Computed values

At the r2SCAN meta-GGA level, a neutral vacancy on the P sublattice (VP) in Ga3CuP2Se2 [P-4m2] (P-rich) shows a formation energy before relaxation of 4.12 eV.
According to r2SCAN meta-GGA, a neutral vacancy on the Ni sublattice (VNi) in Ni12Tm2P7 [P-6] (site 3k at 0.54 0.12 0.5, Ni-rich) has a formation energy before relaxation of 0.64 eV and a change in the non-4f part of the net moment of 0.0 Bohr magnetons.
At the r2SCAN+rVV10 level, a neutral Bi vacancy in MgNi2Bi4 [Cmcm] (site 8f at 0 0.44 0.62, Bi-rich) shows a formation energy before relaxation of 1.71 eV and a total moment difference (final − initial) of 0.0 Bohr magnetons.
According to r2SCAN meta-GGA, a neutral vacancy on the Sb sublattice (VSb) in CuTi5Sb3 [P6_3/mcm] (Sb-rich) has a formation energy before relaxation of 4.13 eV.
According to r2SCAN meta-GGA, a neutral vacancy on the O sublattice (VO) in Ca2BiO6As [Cmc2_1] (site 8b at 0.16 0.24 0.34, O-rich) has a formation energy before relaxation of 3.74 eV and a total moment difference (final − initial) of 0.0 Bohr magnetons.
According to r2SCAN meta-GGA, a neutral vacancy on the Zn sublattice (VZn) in ordered ZnSe0.75S0.25 [R3m] (site 3a at 0 0 0.25, Zn-rich) has a formation energy before relaxation of 3.88 eV and a total moment difference (final − initial) of 0.0 Bohr magnetons.
At the r2SCAN+rVV10 level, a neutral Hf vacancy in Hf3Te2 [I4/mmm] (site 4e at 0 0 0.41, Hf-rich) shows a formation energy before relaxation of 2.77 eV.
At the r2SCAN meta-GGA level, a neutral Y vacancy in YCuO3 [Pbcm] (Y-rich) shows a formation energy before relaxation of 15.60 eV and a total moment difference (final − initial) of 1 Bohr magnetons.